{"compound": "PbTl₂Br₄", "space_group": "C2/m, monoclinic", "method": "PBEsol", "volume of the conventional unit cell (Z = 2) [Å³]": 486.5}
{"compound": "IrCoW₂Si₂", "space_group": "R3̄m, rhombohedral", "method": "PBEsol", "volume of the conventional unit cell (hexagonal axes, 18 atoms) [Å³]": 282.8, "volume per atom [Å³]": 15.71}